Simulation summary

BaPd2P2 (P4/mmm) by r²SCAN+rVV10 → unit cell volume (5 atoms) 102.8 Å³, volume per atom 20.55 Å³
RbO4 (I-42m) by DFT (r2SCAN) → unit cell volume 608.1 Å³, number of atoms in the cell 30
alpha-ThSi2-type LaSi2 (I41/amd) by DFT (r2SCAN) → cell volume V 262.3 Å³, number of atoms in the cell 12
La3Cu3Sb4 (I-43d, cubic) by DFT (r2SCAN) → volume of the unit cell 966.0 Å³, number of formula units Z 4
Zr2SnGeO8 (Cmm2, orthorhombic) by PET-MAD-S 1.6 (machine-learned potential) → unit cell volume 281.5 Å³, number of atoms in the cell 24
Al2GeO (I-42d, tetragonal) by PET-OMAD-S (machine-learned potential) → unit cell volume 252.8 Å³, number of formula units Z 4
ZrAu3 (Pmmn) by r²SCAN+SOC → unit cell volume (Z = 2) 145.0 Å³, volume per atom 18.12 Å³
Cu2SbAsS8 (C2, monoclinic) by vdW-DF3-opt2 → unit cell volume (24 atoms) 577.6 Å³